{"formula": "Co2AsPO8", "sg": "P-1", "xc": "PET-OMAD-S+D3(BJ) (machine-learned potential)", "bulk elastic modulus [GPa]": 88}
{"formula": "Ba2Pt6SnSi", "sg": "C2/m", "xc": "r2SCAN", "bulk elastic modulus [GPa]": 106}
{"formula": "MgTi3N", "sg": "Cmcm", "xc": "r2SCAN", "bulk elastic modulus [GPa]": 105}
{"formula": "MoRu2", "sg": "C2/m", "xc": "r2SCAN", "bulk elastic modulus [GPa]": 306}
{"formula": "KMo4S8", "sg": "P-1", "xc": "r2SCAN", "bulk elastic modulus [GPa]": 37}
{"formula": "Pd5CuAs", "sg": "P4/mmm", "xc": "r2SCAN", "bulk elastic modulus [GPa]": 166}
{"formula": "AgRhF4", "sg": "C2/c", "xc": "r2SCAN", "bulk elastic modulus [GPa]": 40}
{"formula": "Ba6Si2O", "sg": "P21/c", "xc": "r2SCAN", "bulk elastic modulus [GPa]": 23}
{"formula": "2H-AuAlO2", "sg": "P63/mmc", "xc": "PET-OMAD-S (machine-learned potential)", "bulk elastic modulus [GPa]": 186}
{"formula": "Nb3S5", "sg": "P1", "xc": "r2SCAN", "bulk elastic modulus [GPa]": 90}
{"formula": "Ba2Ca2Sb2F", "sg": "I4/mmm", "xc": "r2SCAN+rVV10", "bulk elastic modulus [GPa]": 40}
{"formula": "Mn2Pd3Cu2", "sg": "C2/m", "xc": "r2SCAN", "bulk elastic modulus [GPa]": 149}